Calculated properties

## Ca$_{6}$Sn$_{2}$NH [Fm-3m, no. 225]
r²SCAN results
conduction-band effective mass: 0.21 m0

## LaCuO$_{2}$ [P6$_{3}$/mmc, no. 194]
PBEsol+D3(BJ) results
conduction-band effective mass: 0.85 m0

## C$_{26}$H$_{37}$ClO$_{6}$SSi [P1, no. 1]
r²SCAN+rVV10 results
conduction-band effective mass: 34.00 m0

## AgAl3As2Se2 [P-4m2]
WC results
conduction-band effective mass: 0.12 m0

## ZnCrF$_{5}$ [P2$_{1}$/c, no. 14]
r²SCAN+U results
conduction-band effective mass: 2.40 m0

## Ge$_{5}$SiN$_{8}$ [F-43m, no. 216]
r²SCAN results
conduction-band effective mass: 0.36 m0

## Li$_{2}$AlB$_{5}$O$_{10}$ [P2$_{1}$/c, no. 14]
r²SCAN results
conduction-band effective mass: 0.63 m0

## NaTlMoCl6 [P-31c]
r²SCAN+U+rVV10 results
conduction-band effective mass: 7.00 m0

## Rh$_{4}$Sb$_{4}$SeS$_{3}$ [R3, no. 146]
HSE results
conduction-band effective mass: 1.61 m0

## CaPbHgO$_{4}$ [P2/m, no. 10]
r²SCAN results
conduction-band effective mass: 0.25 m0

## C$_{4}$H$_{13}$GaN$_{2}$ [P-1, no. 2]
r²SCAN+rVV10 results
conduction-band effective mass: 0.71 m0

## Mg2Zn3O5 [R3m]
GGA-PBEsol results
conduction-band effective mass: 0.23 m0

## K$_{2}$MgZrSe$_{3}$S [P1, no. 1]
SCAN+rVV10 results
conduction-band effective mass: 0.57 m0

## KGaMo$_{2}$O$_{8}$ [C2/c, no. 15]
r²SCAN results
conduction-band effective mass: 3.50 m0

## PbICl [Pnma, no. 62], carriers: electrons
HSE06 with spin-orbit coupling where it matters, over all directions results
conduction-band effective mass: 1.11 m0

## Li4In2Al2Se3S5 [P1]
r²SCAN results
conduction-band effective mass: 0.36 m0

## CsRbPdH$_{2}$ [R3m, no. 160]
r²SCAN+rVV10 results
conduction-band effective mass: 0.83 m0

## RbAg$_{2}$TaS$_{4}$ [Ama2, no. 40]
r²SCAN+rVV10 results
conduction-band effective mass: 1.70 m0

## Na$_{2}$ZrCl$_{6}$ [R-3, no. 148]
LDA results
remark: doubtful
conduction-band effective mass: 2.78 m0

## Pt3S5O [R3]
TASK results
remark: doubtful
conduction-band effective mass: 0.57 m0

## Nb2Ir2GaBi [I-42d], on the lattice of Nb2Co2GaBi
r²SCAN+rVV10 results
remark: doubtful
conduction-band effective mass: 0.22 m0

## BaGeSi$_{3}$O$_{9}$ [P-6c2, no. 188]
r²SCAN results
conduction-band effective mass: 0.55 m0

## MgZnSe2 [I-42d]
mTASK results
conduction-band effective mass: 0.26 m0

## RbNa$_{2}$ZrF$_{8}$ [P2/m, no. 10]
r²SCAN results
conduction-band effective mass: 39.00 m0

## AgAs$_{3}$O$_{8}$ [C2/m, no. 12]
r²SCAN results
conduction-band effective mass: 0.45 m0

## SrCu$_{2}$O$_{2}$ [I4$_{1}$/amd, no. 141], +3% equibiaxial strain in (100), other strain components zero
r²SCAN results
conduction-band effective mass: 1.24 m0

## C$_{5}$H$_{12}$N$_{8}$O$_{8}$ [I-4, no. 82]
r²SCAN+rVV10 results
conduction-band effective mass: 3.60 m0

## Ac$_{3}$AgCo$_{2}$O$_{9}$ [Cc, no. 9]
r²SCAN+U results
conduction-band effective mass: 2.90 m0

## AlBNP [C2/m, no. 12], at 10 GPa
MN15-L results
conduction-band effective mass: 0.49 m0

## K2Na4Ge2O7 [P21]
r²SCAN results
conduction-band effective mass: 0.44 m0

## Cd$_{3}$Bi$_{2}$S$_{2}$Cl$_{8}$ [C2/m, no. 12]
rev-vdW-DF2+U results
conduction-band effective mass: 0.74 m0

## KNa$_{2}$TlF$_{6}$ [R3, no. 146]
r²SCAN results
conduction-band effective mass: 0.91 m0